- a-Si-Zr-Al-O (cation ratio Si:Zr:Al = 67:18:15): r2SCAN+rVV10 (remark: a learned potential made the glass) mean Born charge (Al) 2.73 e, mean Born charge (O) -1.76 e, mean Born charge (Si) 3.29 e, mean Born charge (Zr) 4.32 e
- Ga4Pd3RuSr2 (P-4m2, no. 115): PET-OMat-S (machine-learned potential) bulk modulus 79 GPa
- AuZn4 (I4/m): r2SCAN resistivity times mean free path along worst axis 10.3 ×10⁻¹⁶ Ω m²
- MoTiW2Te8 (P-6m2, no. 187), +1.5% uniaxial strain along [11-20], other dimensions held: r2SCAN+rVV10 lowest optical phonon at the zone centre (negative if imaginary) 13.43 cm⁻¹
- AgCu2Pd2Y (Imm2, no. 44): r2SCAN mean Bader basin volume (Y) 14.3 Å³, mean Bader basin volume (Pd) 18.2 Å³, mean Bader basin volume (Cu) 13.5 Å³, mean Bader basin volume (Ag) 19.1 Å³
- cadmium sulphide (P6_3mc, no. 186), interstitial H atom (H_i): r2SCAN+rVV10 with HSE06 band edges transition level above valence band (+1/-1) 1.95 eV, transition level below conduction band (+1/-1) 0.24 eV
- Sn3Zr2S4Se6 (P3m1, no. 156): r2SCAN+D3(BJ) energy of formation -1.0 eV/atom
- palladium selenite (P2_1/m, no. 11): r2SCAN+rVV10 energy above hull 5 meV/atom, cohesive energy 3.84 eV/atom, density 5.16 g/cm³
- ZnBaAsF (P4/nmm, no. 129), electron transport: r2SCAN + SOC (remark: The undoped crystal's own electrons and holes change the coefficient by 10 μV/K or more up to 10¹⁸ per cm³ at 600 K and up to 10¹⁹ at 900 K, and the second set's often at heavier doping and lower temperature too. Those values hang on the gap, and on giving electrons and holes the same relaxation time. r2SCAN usually makes a gap too narrow. HSE06 gives these bands a gap of 0.91 eV) Seebeck coefficient at 300 K (doping 1e+18 per cm³) -378 μV/K, Seebeck coefficient at 300 K (doping 1e+19 per cm³) -192 μV/K, Seebeck coefficient at 300 K (doping 1e+20 per cm³) -49 μV/K
- Zn2Ir2La (P4/mmm, no. 123): r2SCAN unscreened plasma energy of free electrons 4.09 eV, least unscreened plasma energy over polarisations 3.64 eV, lowest plasmon 13.16 eV, plasmonic quality −ε1/ε2 at 633 nm 0.27, sunlight absorbed by an opaque piece 40 %, daylight through a 10 nm film 22 %
- ordered Mg0.5Cd0.5Te (R3m, no. 160), Li at the Cd position (Li_Cd), in the growth that favours it most: r2SCAN+rVV10 with HSE06 band edges formation energy with Fermi level in mid gap 0.23 eV
- CuLaSi (Immm, no. 71): r2SCAN resistivity times mean free path along worst axis 48.9 ×10⁻¹⁶ Ω m²
- MoFeGa (I4mm): r2SCAN+SOC (remark: doubtful) density of states within about 0.2 eV of the Fermi level 0.688 states/eV per atom
- cubic perovskite MoBaO3 (Pm-3m, no. 221), Se at the Mo position (Se_Mo), 1 in 8: PBEsol+DMFT largest lasting moment of a d shell in the paramagnet 1.363 μB, largest instantaneous moment of a d shell 2.094 μB
- BaSc2Se4 (Pnma): r2SCAN+rVV10 energy of formation -2.1 eV/atom
- Ni3Ge (Pmmn, no. 59): r2SCAN plasma frequency 4.61 eV, rms Fermi velocity 3.99 ×10⁵ m/s, resistivity times mean free path 9.52 ×10⁻¹⁶ Ω m², lowest plasma frequency 4.09 eV, highest plasma frequency 5.02 eV, resistivity times mean free path along best axis 7.98 ×10⁻¹⁶ Ω m²
- Na2PbHfCl8 (P2/m): r2SCAN+rVV10 energy above hull 62 meV/atom, cohesive energy 3.83 eV/atom, density 3.65 g/cm³, formation energy with spin-orbit coupling -1.925 eV/atom
- Ni2LaGeSb (P4/nmm, no. 129), (102) slab, no spin: r2SCAN work function 4.0 eV
- delafossite LaCuO2 (R-3m): optB88-vdW theoretical widest gap near the Fermi level 2.573 eV, theoretical gap between filled and empty levels 2.573 eV
- amorphous germanium-selenium-sulfur (19 at.% Ge, 54 at.% Se and 27 at.% S): r2SCAN (remark: a learned potential made the glass) static dielectric constant 6.70
- FeTaScGe2 (C2/m, no. 12): r2SCAN+rVV10 volume 16 Å³/atom
- Ni12Ce2As7 (P-6, no. 174): r2SCAN net moment 0.1 μB/atom
- EuP2O4I (P4/mmm, no. 123): HSE06 theoretical band gap 0.0 eV
- Rh2La2Sr (C2/m, no. 12): r2SCAN volume 31 Å³/atom
- Ag2BeBr4 (I-42m, no. 121): r2SCAN density 4.376 g/cm³, mean distance to the nearest neighbour 2.340 Å, lattice constant a 6.204 Å, lattice constant c 10.73 Å, mean distance from Br to its nearest neighbour 2.197 Å
- TaCrBa2O6 (Fm-3m, no. 225): r2SCAN+U mean phonon frequency (Ba) 122 cm-1, mean phonon frequency (Cr) 294 cm-1, mean phonon frequency (Ta) 185 cm-1, mean phonon frequency (O) 416 cm-1
- Al3Cu2Ca2 (C2/m, no. 12): r2SCAN elastic constant (C46) 1.4 GPa
- KNaGa2O4 (C2), Zn on Ga's site: r2SCAN, against HSE06's band edges defect's deepest level, from the nearer band edge 1.80 eV, defect's acceptor level, above the valence-band top 1.80 eV
- Ga3RhRu2 (Cmmm, no. 65): r2SCAN interband ε2 (0.5 eV) 45, interband ε2 (0.75 eV) 20, interband ε2 (1 eV) 13, interband ε2 (1.25 eV) 8.8, interband ε2 (1.5 eV) 7.0, interband ε2 (2 eV) 9.1
- Fr3Cu2Cl6 (I4/mmm): HSE06 sizes of the largest moments within atomic spheres (Cu) 0.33 μB
- C13H21Cl2FN2Pd (P-1, no. 2): r2SCAN+rVV10 energy of formation -0.2 eV/atom
- chromium(III) telluride (R-3, no. 148): r2SCAN energy of formation -0.5 eV/atom